formula, space group, case, method, dopant acceptor level above the valence-band top [eV], "defect's deepest level, from the nearer band edge [eV]"
α-silver gallium oxide, "R-3m, no. 166", Zn-on-Ga substitution (Zn_Ga), "r2SCAN, against HSE06's band edges", 0.11, 0.11